DFT results

| compound | symmetry | theory | result |
|---|---|---|---|
| hcp Mg | P63/mmc | DFT (PBE) | unit cell volume (2 atoms) 45.77 Å³ |
| trigonal B1 Ge2 Ta1 | P3m1 | DFT (PBEsol) | unit cell volume 66.63 Å³; number of atoms in the cell 4 |